crystal	symmetry	system	method	d_max from Cr to its first coordination shell [Å]	mean lateral strain ε_lat [%]
orthorhombic trichromium dicarbide	Cmcm	+2.4% uniaxial strain along [010]	r2SCAN	2.140	-0.642